First-principles data

* TlRbH2 in P4/mmm, tetragonal: PET-OMat-S (machine-learned potential) volume of the conventional unit cell (4 atoms) 85.21 Å³, volume per atom 21.30 Å³